| Formula | Space group | Functional | Remark | Result |
|---|---|---|---|---|
| BaSi₂P₂ | P4₂mc, #105 | r²SCAN | signs depend on the cell's orientation | Pockels coefficient (r33) -2.99 pm/V; Pockels coefficient (r51) -0.50 pm/V; Pockels coefficient (r13) -0.35 pm/V |
| Ta₃Sb(PO₄)₆ | R3, #146 | r²SCAN | signs depend on the cell's orientation | Pockels coefficient (r33) -2.45 pm/V; Pockels coefficient (r41) 0.66 pm/V; Pockels coefficient (r51) -0.43 pm/V; Pockels coefficient (r22) 0.37 pm/V; Pockels coefficient (r13) -0.31 pm/V; Pockels coefficient (r11) -0.29 pm/V |
| BaB₅O₇F₃ | Cmc2₁, #36 | r²SCAN | signs depend on the cell's orientation | Pockels coefficient (r51) 1.46 pm/V; Pockels coefficient (r13) 1.10 pm/V; Pockels coefficient (r33) -0.81 pm/V; Pockels coefficient (r42) -0.42 pm/V; Pockels coefficient (r23) -0.17 pm/V |
| Rb2Bi2(SeO3)3F2 | Cm | r²SCAN | signs depend on the cell's orientation | Pockels coefficient (r13) 2.47 pm/V; Pockels coefficient (r51) 2.16 pm/V; Pockels coefficient (r11) -0.81 pm/V; Pockels coefficient (r33) 0.50 pm/V |
| GeTa₂O₆ | Cc, #9 | r²SCAN | signs depend on the cell's orientation | Pockels coefficient (r42) 1.60 pm/V; Pockels coefficient (r23) 1.24 pm/V; Pockels coefficient (r62) 1.16 pm/V; Pockels coefficient (r21) 0.76 pm/V |
| ZrAsO₄ | Cm, #8 | r²SCAN | signs depend on the cell's orientation | Pockels coefficient (r33) -3.48 pm/V; Pockels coefficient (r11) 1.76 pm/V; Pockels coefficient (r31) -1.63 pm/V; Pockels coefficient (r53) -1.48 pm/V; Pockels coefficient (r13) -1.32 pm/V; Pockels coefficient (r62) -0.96 pm/V |
| Zn3ScAlO6 | R3m | r²SCAN | signs depend on the cell's orientation | Pockels coefficient (r13) -0.39 pm/V; Pockels coefficient (r51) -0.27 pm/V; Pockels coefficient (r22) -0.26 pm/V; Pockels coefficient (r33) -0.16 pm/V |
| orthorhombic MgSiN₂ | Pna2₁, #33 | r²SCAN | signs depend on the cell's orientation | Pockels coefficient (r33) 1.28 pm/V; Pockels coefficient (r13) -0.51 pm/V; Pockels coefficient (r23) -0.44 pm/V; Pockels coefficient (r51) -0.36 pm/V; Pockels coefficient (r42) -0.09 pm/V |
| alpha-LiIO₃ | - | r²SCAN | signs depend on the cell's orientation | Pockels coefficient (r33) 7.69 pm/V; Pockels coefficient (r51) 5.07 pm/V; Pockels coefficient (r13) 4.82 pm/V; Pockels coefficient (r41) -0.82 pm/V |